DFT results

crystal & space group & functional & result \\
\hline
O₄₈Pb₁₅SrZr₁₆ & Imm2 & DFT-HSE06 & conventional cell volume 2318 Å³; number of formula units Z 2; volume per atom 14.49 Å³ \\
Ag₂AsSe₃ & P1̄ & DFT-r2SCAN & volume of the unit cell (Z = 2) 295.7 Å³ \\
GeIrNb & Pnma & DFT-PBE & cell volume V (12 atoms) 190.3 Å³ \\
Ga2PBr & P4/mmm & DFT-PBEsol & unit cell volume (4 atoms) 77.98 Å³ \\
CaCd₂Sb₂ & P3̄m1 & DFT-PBEsol & unit cell volume 139.6 Å³; number of formula units Z 1 \\
CHfNTi & R3m & PET-OMAD-S (machine-learned potential) & unit cell volume (hexagonal axes) 128.8 Å³; number of atoms in the cell 12 \\
F₂H₂KSc & R3m & rev-vdW-DF2 & unit cell volume (hexagonal axes, Z = 3) 246.9 Å³; volume per atom 13.72 Å³ \\
AlGa₂In₂Sb₅ & C222₁ & DFT-HSE06 & volume of the conventional unit cell 1254 Å³; number of formula units Z 4 \\